Calculated properties

Compound	Symmetry	Case	lab value	Theory	Remark	Result
K2BaMnV2O8	P-3m1	-	-	r2SCAN+U	-	ΔEf -2.60 eV/atom
NaCu2TeCl8	P-1	-	-	r2SCAN+rVV10	-	electron band mass 3.30 m_0
tetragonal CsClO4 (caesium perchlorate)	#85	-	CsClO4 (Pnma): density 3.33 g/cm³ (277 K)	DFT (r2SCAN)	-	crystallographic density Dx 3.53 g cm⁻³; E_coh 2.96 eV/atom
Cu15Zn4Ge	P4/mmm	-	-	DFT (r2SCAN)	-	real permittivity ε′ at 633 nm -15; dielectric loss factor ε″ at 633 nm wavelength 6.4
TiN(100) on a CaCN2(01-12) substrate	-	-	-	r2SCAN+rVV10	this method failed a lab check: work of separation	ideal work of separation (W_sep) 0.704 J/m²
bixbyite In2O3	Ia-3	interstitial In	-	r2SCAN with HSE06 band edges	further charges may be stable	no. of unpaired electrons for defect charge +3 0.00; no. of unpaired electrons for defect charge +2 1
orthorhombic PbAl2S4	#66	hole transport	-	HSE06+SOC	-	Seebeck coefficient at 900 K and a carrier concentration of 1e+18 cm⁻³ 748 μV K⁻¹; Seebeck coefficient at 900 K and a carrier concentration of 1e+19 cm⁻³ 549 μV K⁻¹; Seebeck coefficient at 900 K and a carrier concentration of 1e+20 cm⁻³ 352 μV K⁻¹; Seebeck coefficient at 900 K and a carrier concentration of 1e+21 cm⁻³ 160 μV K⁻¹
(10-12)-oriented hexagonal Ti2Mo2GaC3 surface	#194	-	-	DFT (r2SCAN)	-	surface energy per unit area 2.20 J/m²